Ti₂GaN MAX phase, +1.5% uniaxial strain parallel to [0001] by PBEsol+DMFT → Sommerfeld constant 4.804 mJ/(mol K²)
MgRu₂Al₃ (P4/mmm, No. 123) by PBEsol+DMFT → Sommerfeld constant 3.288 mJ/(mol K²)
Co₂AlSi₂ (P3̄m1, No. 164) by PBEsol+DMFT → Sommerfeld constant 3.890 mJ/(mol K²)
Ti₂Si (P6̄2m, No. 189) by PBEsol+DMFT → Sommerfeld constant 3.972 mJ/(mol K²)